DFT results

When Sr2ZrSnO6 (I4/m) is calculated with rigid-ion Morse (force field), the unit cell volume is 275.0 Å³ and the number of atoms in the cell is 20.
We ran r2SCAN on RhAu3Zn4 (P4/mmm) and found that its unit cell volume is 120.0 Å³ and its number of atoms in the cell is 8.